First-principles data

1. LiNdO2 (P21/c): r²SCAN lattice thermal conductivity along the a axis at 300 K from the Boltzmann transport equation with r2SCAN 3.35 W/m-K, b-axis lattice thermal conductivity at 300 K from the Boltzmann transport equation with r2SCAN 2.46 W/m-K, lattice thermal conductivity along [001] at 300 K obtained by solving the BTE with r2SCAN force constants 2.68 W/m-K, phonon MFP at 50% of cumulative κ_L at 300 K from the Boltzmann transport equation with r2SCAN 25.6 nm, directionally averaged lattice thermal conductivity κ_l at 300 K for a monoisotopic composition (Peierls–Boltzmann equation, r2SCAN) 2.87 W/m-K, four-phonon scattering rate of heat-carrying phonons normalized to their total rate at 300 K (Boltzmann equation, r2SCAN functional) 13.0 %
2. goethite (FeO(OH)) (Pnma): r2SCAN+rVV10 (remark: without scattering by spins) lattice thermal conductivity along the a axis at 300 K from the Boltzmann transport equation with r2SCAN 9.55 W/m-K, b-axis lattice thermal conductivity at 300 K from the Boltzmann transport equation with r2SCAN 18.56 W/m-K, lattice thermal conductivity along [001] at 300 K obtained by solving the BTE with r2SCAN force constants 10.59 W/m-K, directionally averaged lattice thermal conductivity κ_l at 300 K for a monoisotopic composition (Peierls–Boltzmann equation, r2SCAN) 12.94 W/m-K, κ_L along the highest-κ direction at 300 K (r2SCAN, BTE) 18.56 W/m-K [experimental value: thermal conductivity 2.91 W/(m K) (goethite, polycrystal, 298 K)]
3. Li2CdSnS4 (I-42m): r2SCAN+rVV10 lattice thermal conductivity along the a axis at 300 K from the Boltzmann transport equation with r2SCAN 8.73 W/m-K, b-axis lattice thermal conductivity at 300 K from the Boltzmann transport equation with r2SCAN 8.73 W/m-K, lattice thermal conductivity along [001] at 300 K obtained by solving the BTE with r2SCAN force constants 4.54 W/m-K, phonon MFP at 50% of cumulative κ_L at 300 K from the Boltzmann transport equation with r2SCAN 65.4 nm, directionally averaged lattice thermal conductivity κ_l at 300 K for a monoisotopic composition (Peierls–Boltzmann equation, r2SCAN) 7.62 W/m-K, r2SCAN+rVV10 four-phonon scattering fraction for heat-carrying modes at 300 K 15.2 %
4. CePd6O8 (Immm): r²SCAN lattice thermal conductivity along the a axis at 300 K from the Boltzmann transport equation with r2SCAN 13.72 W/m-K, b-axis lattice thermal conductivity at 300 K from the Boltzmann transport equation with r2SCAN 24.76 W/m-K, lattice thermal conductivity along [001] at 300 K obtained by solving the BTE with r2SCAN force constants 19.41 W/m-K, phonon MFP at 50% of cumulative κ_L at 300 K from the Boltzmann transport equation with r2SCAN 67.3 nm, directionally averaged lattice thermal conductivity κ_l at 300 K for a monoisotopic composition (Peierls–Boltzmann equation, r2SCAN) 20.12 W/m-K, four-phonon scattering rate of heat-carrying phonons normalized to their total rate at 300 K (Boltzmann equation, r2SCAN functional) 4.3 %
5. ScAl7N8 (Cm): r²SCAN lattice thermal conductivity along the a axis at 300 K from the Boltzmann transport equation with r2SCAN 98.12 W/m-K, b-axis lattice thermal conductivity at 300 K from the Boltzmann transport equation with r2SCAN 105.32 W/m-K, lattice thermal conductivity along [001] at 300 K obtained by solving the BTE with r2SCAN force constants 101.06 W/m-K, phonon MFP at 50% of cumulative κ_L at 300 K from the Boltzmann transport equation with r2SCAN 266.5 nm, directionally averaged lattice thermal conductivity κ_l at 300 K for a monoisotopic composition (Peierls–Boltzmann equation, r2SCAN) 102.59 W/m-K, four-phonon scattering rate of heat-carrying phonons normalized to their total rate at 300 K (Boltzmann equation, r2SCAN functional) 1.8 %
6. ordered Cd₀.₇₅Zn₀.₂₅Se (I4̄2m): r2SCAN+rVV10 lattice thermal conductivity along the a axis at 300 K from the Boltzmann transport equation with r2SCAN 4.83 W/m-K, b-axis lattice thermal conductivity at 300 K from the Boltzmann transport equation with r2SCAN 4.83 W/m-K, lattice thermal conductivity along [001] at 300 K obtained by solving the BTE with r2SCAN force constants 4.44 W/m-K, phonon MFP at 50% of cumulative κ_L at 300 K from the Boltzmann transport equation with r2SCAN 129.7 nm, directionally averaged lattice thermal conductivity κ_l at 300 K for a monoisotopic composition (Peierls–Boltzmann equation, r2SCAN) 4.76 W/m-K, four-phonon scattering rate of heat-carrying phonons normalized to their total rate at 300 K (Boltzmann equation, r2SCAN functional) 26.0 %